First-principles data

1. Sn2TiTe6 in P-3m1: BEEF-vdW N(E) within ~0.2 eV of EF 0.542 states/eV per atom
2. C22H20CoN6O10 in #2: r²SCAN+rVV10 magnetization 0.064 T
3. hexagonal rubidium hexafluoromanganate(IV): DFT-HSE06 theoretical direct band gap 5.90 eV, crystal density 3.69 g/cm^3, energy relative to the most stable decomposition products -58 meV atom⁻¹ [experiment: density 3.98 g/cm³ (hexagonal, K2MnF6 type, X-ray density)]
4. WCo in R-3m: DFT-r2SCAN magnetic moment per atom 0.19 Bohr magnetons per atom